Calculated properties

Q: What does r2SCAN give for tetragonal Ta<sub>2</sub>TiNb<sub>12</sub> [I4/m]?
A: The volume is 17.9 A^3/atom.

Task: estimate the r2SCAN result for RbCeNbO5 [C2/c].
Answer: volume 18.4 A^3/atom

Task: estimate the r2SCAN+D3(BJ)-ATM result for orthorhombic KY<sub>2</sub>F<sub>7</sub> [Cmmm].
Answer: CBM effective mass 0.61 m_0

Task: estimate the PBEsol with spin–orbit coupling result for hexagonal Pd<sub>6</sub>Sn<sub>2</sub>As [P-62m].
Answer: maximum phonon energy 32 meV

Task: estimate the r2SCAN and r2SCAN+rVV10 result for MgCd7Te8 [F-43m] (remark: signs depend on the cell's orientation).
Answer: EO coefficient r41 -5.08 pm/V

Q: What does PET-MAD-S 1.6 (machine-learned potential) give for rhombohedral BeHg<sub>2</sub>Zn<sub>2</sub>Te<sub>5</sub> [R3m]?
A: The lowest zone-center optical phonon frequency (negative if imaginary) is 19.52 1/cm.

Q: What does r2SCAN give for Al2(HPO3)3 [P63/m]?
A: The E<sub>hull</sub> is 0.0 meV atom⁻¹, the atomization energy per atom is 5.17 eV per atom and the theoretical density is 2.56 g/cm^3.

Task: estimate the r2SCAN+rVV10 result for trigonal RbPbLaBr<sub>6</sub> [P-31c].
Answer: formation energy from the elements -1.77 eV per atom

Task: estimate the G₀W₀@r2SCAN result for monoclinic ordered GeSe<sub>1.5</sub>S<sub>0.5</sub> [P2].
Answer: one-shot GW band gap 2.27 eV

Task: estimate the MACE-MPA-0 (machine-learned potential) result for MgPtPdGa [Pmmm].
Answer: formation energy from the elements -0.75 eV per atom

Task: estimate the WC result for SrYNO [P4/mmm].
Answer: formation energy from the elements -2.18 eV per atom

Q: What does r2SCAN give for glassy La-Al-Hf-O-N (cation ratio La:Al:Hf = 70:23:7, N/(N+O) = 0.17) (remark: a learned potential made the glass)?
A: The DC dielectric constant is 24.309.

Q: What does r2SCAN+rVV10 give for glassy titanium tellurium oxide (Te/(Ti+Te) = 0.16) (remark: a learned potential made the glass; this method failed its lab check; its conductivities tend to be low)?
A: The AF thermal conductivity at 100 K is 0.460 W m⁻¹ K⁻¹, the AF thermal conductivity at 150 K is 0.671 W m⁻¹ K⁻¹, the AF thermal conductivity at 200 K is 0.826 W m⁻¹ K⁻¹, the AF thermal conductivity at 250 K is 0.937 W m⁻¹ K⁻¹, the AF thermal conductivity at 400 K is 1.12 W m⁻¹ K⁻¹ and the AF thermal conductivity at 500 K is 1.18 W m⁻¹ K⁻¹.

Q: What does PBEsol give for Be substituting for Si (site 1 of 2) in SiO2 [P-1] (1 in 12)?
A: The energy of substitution is 6.12 eV.

Task: estimate the r2SCAN result for tetragonal TlAgMgHgSe<sub>4</sub> [I-4].
Answer: magnetic moment 0.00 Bohr magnetons per atom

Q: What does r2SCAN give for YPt2Si2 [Fmmm]?
A: The formation energy from the elements is -1.10 eV per atom.